Q: What does r2SCAN give for lithium magnesium nitride [Pnma]?
A: The energy above the ground-state hull is 0.0 meV per atom, the cohesive energy is 3.47 eV/atom and the theoretical density is 2.43 g cm⁻³.
In experiments on LiMgN (antifluorite type), the density is 2.41 g/cm³.

Q: What does r2SCAN give for KCuNpS3 [Cmcm]?
A: The energy above the ground-state hull is 0.0 meV per atom, the cohesive energy is 4.54 eV/atom, the theoretical density is 5.07 g cm⁻³ and the energy of formation including the spin-orbit interaction is -1.539 eV/atom.

Q: What does r2SCAN+rVV10 give for MnMo2Se4S2 [Cc]?
A: The energy above the ground-state hull is 96 meV per atom, the cohesive energy is 4.32 eV/atom and the theoretical density is 5.88 g cm⁻³.

Task: estimate the r2SCAN+rVV10 result for Rh2Te2IBr [Cm].
Answer: energy above the ground-state hull 9 meV per atom, cohesive energy 3.74 eV/atom, theoretical density 6.96 g cm⁻³ and energy of formation including the spin-orbit interaction -0.462 eV/atom

Task: estimate the r2SCAN+U result for Ba6Ni7F26 [Immm].
Answer: energy above the ground-state hull 0.0 meV per atom and theoretical density 5.33 g cm⁻³

Q: What does r2SCAN+rVV10 give for Zn2AsI [I-42d]?
A: The energy above the ground-state hull is 3 meV per atom, the cohesive energy is 2.35 eV/atom, the theoretical density is 5.16 g cm⁻³ and the energy of formation including the spin-orbit interaction is -0.374 eV/atom.

Q: What does r2SCAN give for Er3ONS2 [C2/m] (remark: 4f levels left out)?
A: The energy above the ground-state hull is 7 meV per atom and the theoretical density is 7.57 g cm⁻³.

Q: What does r2SCAN+rVV10 give for CdH2SBr2 [Cmc21]?
A: The energy above the ground-state hull is 39 meV per atom, the cohesive energy is 2.58 eV/atom and the theoretical density is 3.96 g cm⁻³.

Q: What does r2SCAN give for Nd2Fe2O3Se2 [I4/mmm] (remark: 4f levels left out)?
A: The energy above the ground-state hull is 47 meV per atom, the theoretical density is 6.65 g cm⁻³ and the total magnetization excluding 4f moments is 0.00 μB per formula unit.

Task: estimate the r2SCAN+rVV10 result for C8H14N2O7 [P-1].
Answer: energy above the ground-state hull 153 meV per atom, cohesive energy 4.60 eV/atom and theoretical density 1.62 g cm⁻³

Task: estimate the r2SCAN result for Fr2LiGa3F12 [R-3m].
Answer: energy above the ground-state hull 0.0 meV per atom, theoretical density 5.47 g cm⁻³ and energy of formation including the spin-orbit interaction -3.029 eV/atom

Q: What does r2SCAN+U give for Ce(SO4)(OH) [P2_1/c]?
A: The energy above the ground-state hull is 0.0 meV per atom and the theoretical density is 4.44 g cm⁻³.

Q: What does r2SCAN+rVV10 give for GaNpCl4 [R-3m]?
A: The energy above the ground-state hull is 126 meV per atom, the cohesive energy is 4.08 eV/atom, the theoretical density is 4.54 g cm⁻³ and the energy of formation including the spin-orbit interaction is -1.832 eV/atom.

Q: What does r2SCAN+U give for Zn2V3O8 [C2/m]?
A: The energy above the ground-state hull is 46 meV per atom and the theoretical density is 4.94 g cm⁻³.

Q: What does r2SCAN+rVV10 give for Cs3PmBi2Te6 [C2/m] (remark: 4f levels left out)?
A: The energy above the ground-state hull is 5 meV per atom, the theoretical density is 5.89 g cm⁻³ and the energy of formation including the spin-orbit interaction is -1.008 eV/atom.

Q: What does r2SCAN+U give for cubic perovskite KUO3?
A: The energy above the ground-state hull is 0.0 meV per atom and the theoretical density is 6.75 g cm⁻³.

Q: What does r2SCAN+rVV10 give for MgMn3Se4 [Pmn2_1]?
A: The energy above the ground-state hull is 32 meV per atom, the cohesive energy is 3.91 eV/atom and the theoretical density is 4.18 g cm⁻³.

Q: What does r2SCAN give for RbAcHgO3 [P2_1/m]?
A: The energy above the ground-state hull is 52 meV per atom, the cohesive energy is 4.26 eV/atom, the theoretical density is 6.75 g cm⁻³ and the energy of formation including the spin-orbit interaction is -2.060 eV/atom.

Q: What does r2SCAN give for CsLaTiO4 [P21/m]?
A: The energy above the ground-state hull is 76 meV per atom, the cohesive energy is 6.10 eV/atom and the theoretical density is 4.37 g cm⁻³.

Q: What does r2SCAN+rVV10 give for C14H13N3O [P2_1]?
A: The energy above the ground-state hull is 246 meV per atom, the cohesive energy is 5.04 eV/atom and the theoretical density is 1.38 g cm⁻³.

Task: estimate the r2SCAN+U+rVV10 result for TlNiVBr6 [C2].
Answer: energy above the ground-state hull 45 meV per atom, theoretical density 4.88 g cm⁻³ and energy of formation including the spin-orbit interaction -0.838 eV/atom

Task: estimate the r2SCAN+U result for RaSrCu2O4 [P4/mmm].
Answer: energy above the ground-state hull 51 meV per atom, theoretical density 7.17 g cm⁻³ and energy of formation including the spin-orbit interaction -1.846 eV/atom

Q: What does r2SCAN+U give for Ac2U2O7 [Fd-3m]?
A: The energy above the ground-state hull is 0.0 meV per atom and the theoretical density is 9.28 g cm⁻³.

Task: estimate the r2SCAN result for KSn(SO4)F [P-1].
Answer: energy above the ground-state hull 59 meV per atom, cohesive energy 4.33 eV/atom, theoretical density 3.40 g cm⁻³ and energy of formation including the spin-orbit interaction -1.910 eV/atom

Q: What does r2SCAN give for HoHS [P-6m2] (remark: 4f levels left out)?
A: The energy above the ground-state hull is 0.0 meV per atom and the theoretical density is 7.42 g cm⁻³.

Q: What does r2SCAN+rVV10 give for Ra5Se4S [Immm]?
A: The energy above the ground-state hull is 4 meV per atom, the cohesive energy is 4.48 eV/atom, the theoretical density is 6.35 g cm⁻³ and the energy of formation including the spin-orbit interaction is -2.255 eV/atom.

Task: estimate the r2SCAN+U result for LiUGeO5 [C2/c].
Answer: energy above the ground-state hull 43 meV per atom and theoretical density 5.97 g cm⁻³

Task: estimate the r2SCAN+U result for CsUF6 [R-3].
Answer: energy above the ground-state hull 0.0 meV per atom and theoretical density 5.23 g cm⁻³

Task: estimate the r2SCAN+U result for CuHg2NiF8 [P-1].
Answer: energy above the ground-state hull 53 meV per atom, theoretical density 7.12 g cm⁻³ and energy of formation including the spin-orbit interaction -1.792 eV/atom

Q: What does r2SCAN+rVV10 give for Rb2CdCl4 [I4/mmm]?
A: The energy above the ground-state hull is 16 meV per atom, the cohesive energy is 3.13 eV/atom and the theoretical density is 3.28 g cm⁻³.

Q: What does r2SCAN+rVV10 give for Ce4GePo3 [I4/mmm] (remark: One compound that might be among its lowest competing phases, Ce10Po19 (structure by analogy, space group P4_2/n, with 58 atoms in its primitive cell), went uncalculated, so the energy above the hull may be too low)?
A: The energy above the ground-state hull is 48 meV per atom.

Task: estimate the r2SCAN result for Cu3ZnW4O16 [P1].
Answer: energy above the ground-state hull 7 meV per atom, cohesive energy 5.65 eV/atom, theoretical density 7.80 g cm⁻³, energy of formation including the spin-orbit interaction -1.868 eV/atom and cohesion energy calculated with SO coupling 5.58 eV/atom